DFT results

With r²SCAN, we obtain for BaPt2Al2 in P4/nmm a unit cell volume of 210.3 Å³ and a number of formula units Z of 2.

With r2SCAN+U+rVV10, we obtain for CdMnGeO4 in P4122 a unit cell volume of 331.5 Å³ and a number of atoms in the cell of 28.

Calculations on KScTe2 in R-3m with PET-MAD-S 1.6 (machine-learned potential) yield a volume of the conventional unit cell (hexagonal axes) of 389.5 Å³ and a number of formula units Z of 3.

With r²SCAN, we obtain for LiCu3ZrSe4 in P-43m a volume of the conventional unit cell of 196.3 Å³, a number of formula units Z of 1 and a volume per atom of 21.81 Å³.

Calculations on ordered TaSi0.75Ge0.25 in Pmmm with rev-vdW-DF2 yield a volume of the unit cell of 128.3 Å³ and a number of atoms in the cell of 8.

Calculations on Co2SnGe in P21/c with r²SCAN yield a cell volume V of 233.0 Å³, a number of formula units Z of 4 and a volume per atom of 14.56 Å³.

With WC, we obtain for platinum ditelluride in P-3m1 a volume of the unit cell (3 atoms) of 74.50 Å³.

Calculations on diamond cubic elemental tin with r2SCAN+rVV10 yield a volume of the unit cell (8 atoms) of 278.7 Å³.

Calculations on Mg2HfTi2CN4 in R3m with r²SCAN yield a unit cell volume (hexagonal axes) of 312.0 Å³ and a number of atoms in the cell of 30.

Calculations on CP2 in Pa-3 with GGA-PBEsol yield a conventional cell volume (Z = 4) of 138.6 Å³.

With r²SCAN, we obtain for PbSn5Se6 in C2/m a cell volume V (Z = 2) of 662.0 Å³ and a volume per atom of 27.58 Å³.

Calculations on Ti2TcO6 in Pnnm with r²SCAN yield a cell volume V (18 atoms) of 191.5 Å³.

With PET-OMat-S (machine-learned potential), we obtain for SnSeTe in I212121 a unit cell volume of 456.6 Å³ and a number of formula units Z of 4.

Calculations on carbon dioxide in R-3c with r2SCAN+rVV10 yield a cell volume (hexagonal axes) of 969.1 Å³ and a number of atoms in the cell of 72.

With HSE, we obtain for LiAg2TlSe2 in P-3m1 a unit cell volume of 139.6 Å³, a number of formula units Z of 1 and a volume per atom of 23.27 Å³.

With r²SCAN, we obtain for MgPd2In2 in P-3m1 a unit-cell volume (Z = 1) of 96.55 Å³.